| Formula | Space group | Case | Method | Result |
|---|---|---|---|---|
| KCoSbF6 | P3 | - | r²SCAN+U | E_f -2.55 eV atom⁻¹ |
| monoclinic La2AtBr5 | Pm | - | r²SCAN+rVV10 shifted to the HSE06 gap | direct absorption edge (α = 1 μm⁻¹) 4.04 eV; calculated absorption edge offset above Eg 0.15 eV; direct absorption edge (α = 10 μm⁻¹) 4.17 eV; optical absorption coefficient for vertical transitions at a wavelength of 589 nm 0.00 per μm; ideal PCE at 0.5 μm absorber thickness (direct transitions only) 0.0 % |
| rhombohedral BaAg3 | R-3m | - | DFT-r2SCAN | volume-normalized absorption cross section of a small nanosphere in water (400–700 nm) 37 μm²/μm³; volume-normalized absorption cross section of a small nanosphere in water (700–1350 nm) 6.1 μm²/μm³ |
| tetragonal Ta2WCu | P4/mmm | - | DFT-r2SCAN | calculated bandgap energy 0.00 eV |
| Sc3ZrTiN5 | I4mm | (112) surface | DFT-PBEsol | surface energy per unit area 1.73 J/m^2 |
| cubic CsK2Bi | Fm-3m | - | r²SCAN+rVV10 | average partial charge on cesium by Bader partitioning 0.60 e; average partial charge on potassium by Bader partitioning 0.70 e; average partial charge on bismuth by Bader partitioning -2.01 e |
| monoclinic Ca5PaN5 | C2/m | - | r²SCAN shifted to the HSE06 gap | calculated absorption edge offset above Eg 0.42 eV; direct absorption edge (α = 10 μm⁻¹) 1.90 eV; optical absorption coefficient for vertical transitions at a wavelength of 589 nm 11 per μm; ideal PCE at 0.5 μm absorber thickness (direct transitions only) 21.1 % |
| InGaSe2 | C2/c | - | DFT-PBEsol | E_f -0.47 eV atom⁻¹ |